Simulation summary

[r2SCAN+rVV10] MgGe₂ZrO₅ (space group P3m1, trigonal): unit cell volume = 135.9 Å³, number of atoms in the cell = 9
[r2SCAN meta-GGA] Ti₂CdO₅ (space group Cmcm, orthorhombic): unit cell volume (Z = 4) = 397.4 Å³
[PET-MAD-S 1.6 (machine-learned potential)] AlIn₂P₂As (space group P3m1, trigonal): unit cell volume = 148.6 Å³, number of formula units Z = 1, volume per atom = 24.76 Å³
[r2SCAN meta-GGA] NbRuB (space group Pmma): unit cell volume (18 atoms) = 218.9 Å³, volume per atom = 12.16 Å³
[PBE+U] EuAu2Al2 (space group P4/nmm): unit cell volume = 212.9 Å³, number of formula units Z = 2
[PET-OMat-S (machine-learned potential)] AgLuS₂ (space group I4₁md, tetragonal): unit cell volume (Z = 4) = 340.6 Å³
[r2SCAN meta-GGA] NaLaBe4N4 (space group I422): unit cell volume = 221.0 Å³, number of atoms in the cell = 20
[MACE-MPA-0 (machine-learned potential)] Ga₂NAs (space group R3m, rhombohedral): unit cell volume (hexagonal axes, 12 atoms) = 208.1 Å³
[r2SCAN meta-GGA] V-phase AlSc₂Si₂: unit cell volume = 173.3 Å³, number of formula units Z = 2
[PET-OMAD-S (machine-learned potential)] In₂Ag (space group Fm3̄m, cubic): unit cell volume = 281.0 Å³, number of atoms in the cell = 12
[r2SCAN meta-GGA] kesterite Cu2ZnGeS4 (space group I-4): unit cell volume = 296.5 Å³, number of formula units Z = 2, volume per atom = 18.53 Å³
[r2SCAN meta-GGA] SrMgPt2Si2 (space group P-3m1): unit cell volume = 115.3 Å³, number of atoms in the cell = 6
[SevenNet-l3i5 (machine-learned potential)] Co2Li11 (space group I-43m) (remark: not the ground state): unit cell volume = 856.6 Å³, number of formula units Z = 4
[r2SCAN meta-GGA] nickel dioxide (space group Pnma, orthorhombic): unit cell volume (Z = 4) = 107.6 Å³, volume per atom = 8.970 Å³
[PBEsol+SOC] Cu₄Ge (space group P4/nbm, tetragonal) (remark: doubtful: it relaxed to a cell whose proportions differ from the given one's by over 8%): unit cell volume = 131.6 Å³, number of atoms in the cell = 10, volume per atom = 13.16 Å³
[HSE06 hybrid DFT] GaPd₃ (space group Pm3̄m, cubic): unit cell volume (Z = 1) = 58.79 Å³, volume per atom = 14.70 Å³
[DFT (PBEsol)] HfTa2C2 (space group Immm): unit cell volume = 134.6 Å³, number of atoms in the cell = 10
[r2SCAN+rVV10] MnMgTe₂ (space group P4̄m2, tetragonal): unit cell volume (4 atoms) = 128.6 Å³, volume per atom = 32.14 Å³
[r2SCAN meta-GGA] Mn₄PaGdSi₄ (space group P4/mmm, tetragonal): unit cell volume = 166.7 Å³, number of atoms in the cell = 10
[r2SCAN+SOC] Al₃CuRhPt (space group Pmm2, orthorhombic): unit cell volume = 96.95 Å³, number of formula units Z = 1, volume per atom = 16.16 Å³
[HSE06 hybrid DFT] Na₃SeO₄F (space group I4/mcm, tetragonal): unit cell volume = 476.4 Å³, number of formula units Z = 4
[MACE-MPA-0 (machine-learned potential)] CrTa₅ (space group C2/m, monoclinic): unit cell volume (Z = 2) = 204.6 Å³
[PET-OMat-S (machine-learned potential)] TiNbHfN₃ (space group I4mm, tetragonal): unit cell volume (12 atoms) = 131.0 Å³
[SCAN+rVV10] In2AlP3 (space group C2/m): unit cell volume = 233.5 Å³, number of atoms in the cell = 12, volume per atom = 19.46 Å³